Within GGA-PBEsol, KF [Fm-3m] (+1.5% biaxial strain in the (001) plane) is found to have a lowest optical phonon at the zone centre (negative if imaginary) of 159.2 cm⁻¹. Within GGA-PBEsol, SrGaSnH [P3m1] is found to have a shear modulus (Hill average) of 33.88 GPa, a Young's modulus (Hill average) of 80.95 GPa, an elastic constant C11 of 117.5 GPa, an elastic constant C12 of 29.52 GPa and an elastic constant C13 of 20.20 GPa.